Computed values

SrReF6 (R-3); DFT (r2SCAN); volume of the unit cell (hexagonal axes) 416.4 Å³; number of formula units Z 3; volume per atom 17.35 Å³
monoclinic CdZn2O3 (Cm); DFT-PBEsol; volume of the conventional unit cell (24 atoms) 317.1 Å³
orthorhombic BaCaNb2O6 (Amm2); DFT-PBEsol; unit cell volume 262.1 Å³; number of atoms in the cell 20
monoclinic Sr2CaIn3Bi6 (C2/m); DFT-PBEsol; volume of the unit cell (24 atoms) 708.0 Å³
tetragonal MnFe2Ni (P4mm); MEAM (force field); cell volume 47.07 Å³; number of atoms in the cell 4
orthorhombic yttrium indium oxide (YInO3) (Pnma); hybrid DFT (HSE06); unit-cell volume 257.6 Å³; number of atoms in the cell 20; volume per atom 12.88 Å³
monoclinic Sc2Cr2CSi2 (C2/m); PET-OMat-S (machine-learned potential); unit cell volume 199.7 Å³; number of formula units Z 2
RhCu5 (Cmmm); DFT (r2SCAN); unit cell volume (Z = 2) 142.8 Å³
tetragonal Hg2TeSe (P-4m2); PBE+D4; cell volume V 130.6 Å³; number of atoms in the cell 4
Hf5W (P4/mmm); optB86b-vdW; unit cell volume (Z = 1) 124.2 Å³; volume per atom 20.70 Å³
hexagonal lead sulfide (PbS) (P63/mmc); DFT-PBEsol; unit cell volume (Z = 2) 104.1 Å³; volume per atom 26.02 Å³
hcp nickel (P63/mmc); r2SCAN+rVV10; unit cell volume (2 atoms) 20.91 Å³
tetragonal Sr2VInAl2S8 (P-42m); HISS; volume of the conventional unit cell (14 atoms) 345.4 Å³
SrSbTe2F (P4/nmm); r2SCAN+rVV10; unit cell volume (10 atoms) 282.0 Å³
orthorhombic NaBiHf2O6 (Imm2); HISS+SOC; volume of the conventional unit cell (20 atoms) 262.9 Å³
triclinic AgReCl4 (P-1); r2SCAN+rVV10; unit-cell volume (Z = 2) 283.0 Å³; volume per atom 23.58 Å³
tetragonal W3NiIr4 (I4/mmm); DFT (r2SCAN); volume of the unit cell (16 atoms) 228.8 Å³
RbRhF6 (R-3m); HSEsol; conventional cell volume (hexagonal axes) 390.9 Å³; number of atoms in the cell 24
monoclinic Al2ZnSnN4 (Pm); MACE-MPA-0+D3(BJ) (machine-learned potential); unit cell volume 96.83 Å³; number of atoms in the cell 8
orthorhombic SrHg2Si2 (Imm2); DFT-PBE; volume of the conventional unit cell 239.1 Å³; number of formula units Z 2
Ba2Sr4Cd3Mo3O18 (P-3); r2SCAN+rVV10; cell volume (Z = 1) 413.7 Å³; volume per atom 13.79 Å³
tetragonal Fr2RbH3 (I4/mmm); PET-MAD-S 1.6 (machine-learned potential); unit-cell volume (Z = 2) 380.1 Å³
trigonal MnZnSeTe (P3m1); PET-OMat-S (machine-learned potential) (remark: not the ground state); cell volume (4 atoms) 88.51 Å³; volume per atom 22.13 Å³
Ca2Mg3InZn8 (P-4m2); PET-MAD-S 1.6 (machine-learned potential); unit cell volume (14 atoms) 265.4 Å³
monoclinic Ga3AlAs4 (Pm); GFN1-xTB (tight binding); cell volume 187.2 Å³; number of atoms in the cell 8
tetragonal Sr2NbSnO6 (P4/m); DFT-PBE; cell volume 143.4 Å³; number of atoms in the cell 10
tetragonal KMg4PAs2 (P4/mmm); DFT-PBEsol; unit cell volume (Z = 1) 194.5 Å³; volume per atom 24.31 Å³
tetragonal SnGeS4 (I-4); DFT-PBEsol; unit-cell volume 305.2 Å³; number of formula units Z 2; volume per atom 25.43 Å³
LiPbBr3 (Pm-3m); DFT-PBEsol; conventional cell volume (Z = 1) 197.6 Å³; volume per atom 39.51 Å³
cubic Ca6Nb10C15 (Im-3m); DFT (r2SCAN); unit cell volume 788.6 Å³; number of atoms in the cell 62
NiMn2Cl6 (P-1); r2SCAN+U+rVV10; cell volume V 379.6 Å³; number of formula units Z 2
monoclinic SnGe3S5Se3 (Cm); DFT-PBEsol; unit cell volume 511.7 Å³; number of formula units Z 2; volume per atom 21.32 Å³